{"formula": "monoclinic In3Ga2AlN6", "sg": "Cm", "xc": "MACE-MPA-0 (machine-learned potential)", "volume of the unit cell [Å³]": 325.5, "number of formula units Z": 2}
{"formula": "trigonal Pd3AgCu2", "sg": "P-3m1", "xc": "WC", "volume of the conventional unit cell [Å³]": 84.29, "number of atoms in the cell": 6, "volume per atom [Å³]": 14.05}
{"formula": "Hg6Cd", "sg": "P4/mmm", "xc": "r²SCAN+rVV10", "volume of the unit cell (7 atoms) [Å³]": 174.2}
{"formula": "tetragonal Y2IrO6", "sg": "P42/mnm", "xc": "DFT-r2SCAN", "conventional cell volume [Å³]": 242.6, "number of atoms in the cell": 18}